Compound & Symmetry & Theory & Result \\
\hline
C$_2$CrLa & Amm2, no. 38 & PBEsol & volume 14.1 Å³/atom \\
ordered HfSb$_{0.5}$As$_{0.5}$ & R3m, no. 160 & r²SCAN & resistivity times mean free path along worst axis 391 ×10⁻¹⁶ Ω m² \\